Q: What does GGA-PBEsol give for magnesium sulphide (MgS) (#136)?
A: The unit cell volume is 188.0 Å³, the number of formula units Z is 4 and the volume per atom is 23.51 Å³.

Q: What does r2SCAN+rVV10 give for diiron phosphide (Fe2P) (#140)?
A: The unit cell volume (12 atoms) is 129.7 Å³ and the volume per atom is 10.81 Å³.

Task: estimate the r2SCAN+rVV10 result for LiTlMg2Zn4S8 (#81).
Answer: unit cell volume (16 atoms) 336.2 Å³

Q: What does r²SCAN give for SrNi4B (Pnma)?
A: The unit cell volume (Z = 4) is 313.0 Å³.

Task: estimate the r²SCAN result for NaPt2Al (#194).
Answer: unit cell volume (8 atoms) 138.1 Å³

Q: What does GGA-PBEsol give for rock-salt BaS (Fm-3m)?
A: The unit cell volume (Z = 4) is 255.1 Å³ and the volume per atom is 31.89 Å³.

Task: estimate the GGA-PBEsol result for MgCd2ZnS4 (#156).
Answer: unit cell volume (8 atoms) 182.3 Å³

Q: What does rev-vdW-DF2 give for PbGeCTe (#156)?
A: The unit cell volume (Z = 1) is 86.78 Å³.